Calculated properties

PBEsol predicts that Au3Yb (#59) has a conventional cell volume (8 atoms) of 151.0 Å³ and a volume per atom of 18.87 Å³.

r2SCAN+rVV10 predicts that Li2CdAs4O12 (R-3) has a volume of the unit cell (hexagonal axes, Z = 3) of 578.6 Å³.

SOGGA gives Ag3ZnTi4Zr4 (#107) a unit cell volume (Z = 2) of 436.1 Å³ and a volume per atom of 18.17 Å³.

r2SCAN predicts that TaV2In (Cmmm) has a unit cell volume (Z = 6) of 406.3 Å³ and a volume per atom of 16.93 Å³.